Q: What does r²SCAN+rVV10 give for Fe3CoB2 in Fmm2?
A: The volume of the conventional unit cell is 214.3 Å³ and the number of formula units Z is 4.

Q: What does PBEsol give for B7P4Sb3 in R3m?
A: The volume of the conventional unit cell (hexagonal axes, Z = 3) is 597.4 Å³.

Q: What does PBE give for Cs2NaBi3 in P6_3/mmc?
A: The cell volume is 502.9 Å³ and the number of formula units Z is 2.

Q: What does r2SCAN give for TiMnGe in P-62m?
A: The volume of the unit cell (Z = 3) is 137.2 Å³ and the volume per atom is 15.25 Å³.